crystal & space group & method & remark & result & observed \\
\hline
hexagonal Sb2Te & P-3m1 & r2SCAN+rVV10 & - & equilibrium volume at 300 K 32.23 Å^3/atom; ρ(300 K) 6.37 g/cm^3; static-lattice bulk modulus 32 GPa; bulk modulus B at 0 K 31 GPa; bulk modulus B at 300 K 27 GPa; heat capacity at constant pressure (T = 300 K) 74.7 J/(mol K) & - \\
tetragonal PdPtHf$_{4}$ & P4/mmm, No. 123 & PBEsol+DMFT & - & electronic heat capacity coefficient 7.962 mJ/(mol K²) & - \\
amorphous Si69Al31 oxynitride with 50% N & - & r2SCAN+rVV10 & a learned potential made the glass & vibrational entropy at 300 K 1.41 k_B per atom; ZPE 104 meV atom⁻¹ & - \\
tetragonal Ga$_{2}$CuIr$_{4}$Fe & P4/mmm, No. 123 & r2SCAN & - & convex hull distance ΔE$_{hull}$ 13 meV atom⁻¹; cohesive energy E$_{c}$ 5.62 eV per atom; DOS at E$_{F}$ 0.39 per eV per atom; band-structure Sommerfeld coefficient γ$_{band}$ 7.28 mJ/(mol K²); crystal density 15.84 g/cm^3; formation energy with SOC -0.262 eV per atom & - \\
orthorhombic InAsO$_{4}$ & Cmcm, No. 63 & r2SCAN & - & lowest optical phonon frequency at Γ (imaginary shown as negative) 91.93 cm^-1; α$_{V}$/3 (300 K) 6.363 ppm/°C; thermodynamic Grüneisen parameter γ$_{th}$ at 300 K 0.615; Cp (300 K) 109.50 J/(mol K); entropy at 298.15 K 115.08 J/(mol K) & InAsO4 (phase not stated): heat capacity 119.32 J/(mol K) (298 K) \\
hexagonal LaTeF & P$\bar{6}$m2, No. 187 & PBEsol & - & entropy at 298.15 K 108.18 J/(mol K) & - \\
Y2NiPt & P21/m & r2SCAN & - & convex hull distance ΔE$_{hull}$ 15 meV atom⁻¹; cohesive energy E$_{c}$ 5.49 eV per atom; DOS at E$_{F}$ 0.66 per eV per atom; band-structure Sommerfeld coefficient γ$_{band}$ 6.28 mJ/(mol K²); crystal density 8.45 g/cm^3; formation energy with SOC -0.835 eV per atom & - \\
TaRuPd4 & F-43m & PBEsol+DMFT & - & electronic heat capacity coefficient 51.468 mJ/(mol K²) & - \\
tetragonal LaCa$_{3}$Te$_{4}$ & I4/mmm, No. 139 & r2SCAN+rVV10 & - & convex hull distance ΔE$_{hull}$ 36 meV atom⁻¹; cohesive energy E$_{c}$ 4.48 eV per atom; DOS at E$_{F}$ 0.29 per eV per atom; band-structure Sommerfeld coefficient γ$_{band}$ 5.44 mJ/(mol K²); crystal density 4.94 g/cm^3; formation energy with SOC -1.861 eV per atom & - \\
rhombohedral SnNi$_{8}$Y$_{3}$ & R3m, No. 160 & r2SCAN & - & convex hull distance ΔE$_{hull}$ 77 meV atom⁻¹; cohesive energy E$_{c}$ 4.75 eV per atom; DOS at E$_{F}$ 0.80 per eV per atom; band-structure Sommerfeld coefficient γ$_{band}$ 22.6 mJ/(mol K²); crystal density 8.04 g/cm^3; formation energy with SOC -0.351 eV per atom & - \\
tetragonal BaSe$_{3}$ & P$\bar{4}$2$_{1}$m, No. 113 & r2SCAN+rVV10, harmonic, at constant volume & - & r²SCAN-calculated harmonic lattice heat capacity C$_{v}$ at 298 K 96.4 J/(mol K) & - \\
hexagonal GaInCa & P$\bar{6}$m2, No. 187 & r2SCAN & - & convex hull distance ΔE$_{hull}$ 20 meV atom⁻¹; cohesive energy E$_{c}$ 3.02 eV per atom; DOS at E$_{F}$ 0.10 per eV per atom; band-structure Sommerfeld coefficient γ$_{band}$ 0.75 mJ/(mol K²); crystal density 5.19 g/cm^3 & - \\
tetragonal Al$_{2}$SrGe$_{2}$ & I4/mmm, No. 139 & r2SCAN & - & convex hull distance ΔE$_{hull}$ 78 meV atom⁻¹; cohesive energy E$_{c}$ 3.76 eV per atom; DOS at E$_{F}$ 0.12 per eV per atom; band-structure Sommerfeld coefficient γ$_{band}$ 1.40 mJ/(mol K²); crystal density 4.26 g/cm^3 & - \\
orthorhombic MoTiV$_{2}$S$_{8}$ & Pmm2, No. 25 & PBEsol+DMFT & - & electronic heat capacity coefficient 35.06 mJ/(mol K²) & - \\
amorphous Ti36Ta26Y20Zr18 oxide & - & r2SCAN+rVV10 & a learned potential made the glass & vibrational entropy at 300 K 2.26 k_B per atom; ZPE 70.7 meV atom⁻¹ & - \\
tetragonal PdThLiGe$_{2}$ & I$\bar{4}$m2, No. 119 & r2SCAN & - & convex hull distance ΔE$_{hull}$ 0.0 meV atom⁻¹; cohesive energy E$_{c}$ 4.68 eV per atom; DOS at E$_{F}$ 0.25 per eV per atom; band-structure Sommerfeld coefficient γ$_{band}$ 2.95 mJ/(mol K²); crystal density 8.75 g/cm^3; formation energy with SOC -0.808 eV per atom & - \\
orthorhombic GaRu$_{2}$LaC & Cmcm, No. 63 & r2SCAN & - & convex hull distance ΔE$_{hull}$ 0.0 meV atom⁻¹; cohesive energy E$_{c}$ 5.82 eV per atom; DOS at E$_{F}$ 0.85 per eV per atom; band-structure Sommerfeld coefficient γ$_{band}$ 10.05 mJ/(mol K²); crystal density 8.39 g/cm^3 & - \\
Mg5SeS4 & R3m & r2SCAN, harmonic, at constant volume & - & r²SCAN-calculated harmonic lattice heat capacity C$_{v}$ at 298 K 220 J/(mol K) & - \\
zinc blende GeSi & F$\bar{4}$3m, No. 216 & PBEsol, harmonic, at constant volume & - & constant-volume heat capacity at 298 K (PBEsol, harmonic approximation) 43.0 J/(mol K) & - \\
orthorhombic In$_{2}$LaSr & Pmmm, No. 47 & r2SCAN & - & convex hull distance ΔE$_{hull}$ 43 meV atom⁻¹; cohesive energy E$_{c}$ 3.20 eV per atom; DOS at E$_{F}$ 0.47 per eV per atom; band-structure Sommerfeld coefficient γ$_{band}$ 4.40 mJ/(mol K²); crystal density 5.92 g/cm^3 & - \\
As$_{0.07}$Sb$_{0.07}$Te$_{0.86}$ glass & - & r2SCAN+rVV10 & a learned potential made the glass & vibrational entropy at 300 K 6.17 k_B per atom; ZPE 16.5 meV atom⁻¹ & - \\
CuAl2Cr3Se8 & R3m & r2SCAN & - & 50 K vibrational entropy 35 J/(mol K); 100 K vibrational entropy 132 J/(mol K); 200 K vibrational entropy 307 J/(mol K); 298 K vibrational entropy 431 J/(mol K); 600 K vibrational entropy 665 J/(mol K); 1000 K vibrational entropy 840 J/(mol K) & - \\
orthorhombic TaDyN$_{2}$ & Pnma, No. 62 & r2SCAN, quasi-harmonic to first order, at constant pressure, with the electrons' part, if any & - & C$_{p}$(300 K) from r2SCAN 80.4 J/(mol K) & - \\
tetragonal ZnNi$_{6}$V & P4/mmm, No. 123 & r2SCAN & - & convex hull distance ΔE$_{hull}$ 0.0 meV atom⁻¹; cohesive energy E$_{c}$ 4.46 eV per atom; DOS at E$_{F}$ 0.60 per eV per atom; band-structure Sommerfeld coefficient γ$_{band}$ 11.28 mJ/(mol K²); crystal density 8.94 g/cm^3 & - \\